Computed values

r2SCAN+rVV10 gives rubidium potassium silver antimonide (RbK3Ag2Sb2) (Pm, No. 6) a field gradient Vzz (Rb) of -2.83 ×10²¹ V/m², a field gradient's asymmetry (Rb) of 0.25, a quadrupole coupling size (Rb) of 9.14 MHz, a highest NQR line (Rb) of 4.62 MHz, a field gradient Vzz (Ag) of -18.7 ×10²¹ V/m² and a field gradient's asymmetry (Ag) of 0.15.
r2SCAN predicts that Mg2CdSe3 (Cc) (remark: signs depend on the cell's orientation) has a second-harmonic coefficient (d33) of -10.8 pm/V, a second-harmonic coefficient (d12) of -7.43 pm/V, a second-harmonic coefficient (d11) of 7.30 pm/V, a second-harmonic coefficient (d32) of 5.29 pm/V, a second-harmonic coefficient (d31) of 5.10 pm/V and a second-harmonic coefficient (d13) of 0.13 pm/V.
r2SCAN predicts that intermetallic Pd2Cu3 (C2/m, No. 12) has a mean Bader charge (Pd) of -0.28 e and a mean Bader charge (Cu) of 0.19 e.
r2SCAN with HSE06's shift gives melt-quenched amorphous Si0.6B0.23Al0.17O0.996N0.536 (remark: a learned potential made the glass) a computed Tauc gap of 5.477 eV and a refractive index at 633 nm of 1.682.
r2SCAN gives protactinium plutonium oxide (Pa2PuO7) (R-3m, No. 166) a nearest neighbours (Pa–O) of 2.09 Å and a nearest neighbours (Pu–O) of 2.29 Å.
r2SCAN+rVV10 gives ZrSe2I2 (C2/m, No. 12) a mean electron effective mass of 1.60 m_e.
r2SCAN with HSE06 band edges gives Cu_i in yttrium copper sulfide (YCuS2) (Pnma, No. 62) (in the growth that favours it most) a formation energy with Fermi level in mid gap of 0.62 eV.
r2SCAN+U shifted to the HSE06 gap predicts that chromium titanium tungsten oxide (CrTiWO6) (P42nm, No. 102) has a computed onset above band gap of 0.50 eV, an onset of direct absorption at 10 per μm of 2.08 eV, a direct absorption at 589 nm of 13 per μm and an efficiency of an ideal solar cell 0.5 μm thick by direct absorption of 20.9 %.
r2SCAN+U+rVV10 predicts that rubidium nickel iodide (Rb2NiI5) (I4mm, No. 107) has a states at Fermi level with spin-orbit coupling of 0.13 per eV per atom.
r2SCAN+rVV10 gives Ni(001) deposited on rock salt-structured TiN(110) a work of separation of 3.91 J/m², a work of adhesion (at most twice the metal's surface energy) of 3.91 J/m², a contact angle of 70.1 degrees and a spacing of 1.95 Å.
In experiments on CaCO3 (R-3c), the cohesive energy is 2850 kJ/mol (standard enthalpy of atomization). In experiments on CaCO3 (hexagonal), the density is 2.71 g/cm³ (single crystal). r2SCAN predicts that CaCO3 (P212121) has a density of 3.20 g/cm³, an energy above competing phases of 259 meV/atom and a cohesive energy of 5.82 eV/atom.
r2SCAN+rVV10 gives SeBr2 (Fd-3m, No. 227) an interband onset of 1.00 eV, a sunlight absorbed by an opaque piece of 68 %, a daylight through a 10 nm film of 55 % and a mean interband ε2 from 800 to 2500 nm of 3.1.
PBEsol predicts that AgTeF6 (Fm-3m, No. 225) has a volume of 19.7 Å³/atom.
r2SCAN + spin-orbit coupling predicts that calcium yttrium nickel sulfide (CaYNiS3) (Cmcm, No. 63) has a spin magnetisation of 0.10 T.
r2SCAN+rVV10 gives PtSe4 (P21/c) (at 300 K) a median speed (heat carriers along the worst direction) of 1.4 km/s and a median lifetime (heat carriers along the worst direction) of 50 ps.
r2SCAN gives strontium copper oxide (SrCu4O3) (Pmmm, No. 47) a density of 6.40 g/cm³, an energy above competing phases of 91 meV/atom, a cohesive energy of 4.31 eV/atom and a states at Fermi level of 0.19 per eV per atom.
r2SCAN predicts that ScAg8Zn2 (C2/m) has a bulk modulus of 103 GPa.
r2SCAN predicts that strontium gold aluminum silicide (Sr3AuAl3Si2) (P-62m, No. 189) has a wavelength (dip in reflectance) of 450 nm and a reflectance (dip in reflectance) of 52 %.
r2SCAN predicts that calcium lanthanum oxide (Ca3La4O9) (R3, No. 146) has a mean Bader basin volume (Ca) of 13.3 Å³, a mean Bader basin volume (La) of 19.5 Å³ and a mean Bader basin volume (O) of 17.9 Å³.
r2SCAN+U+rVV10 predicts that Mn2NCl (Pna21, No. 33) has a density of 3.73 g/cm³.
r2SCAN predicts that intermetallic ZrTi2Ga (P4/mmm, No. 123) has an electrons per atom (filled shells, Ga 4p) of 2.6 and a band centre from the Fermi level (filled shells, Ga 4p) of -2.61 eV.
r2SCAN predicts that Mn3WO6 (R-3) (-1% uniaxial strain along [11-20]) (remark: not the ground state) has a net magnetic moment of 1.50 μB/atom.
r2SCAN gives Sn2CGe (I-42d, No. 122) a volume of 21.6 Å³/atom.
r2SCAN gives intermetallic SrRhZn3 (P4/nmm, No. 129) a shear modulus of 22.6 GPa, a Young's modulus of 60.5 GPa, a Poisson ratio of 0.34, a density of 6.24 g/cm³, a hydrostatic bulk modulus of 59.3 GPa and a universal anisotropy index of 2.2.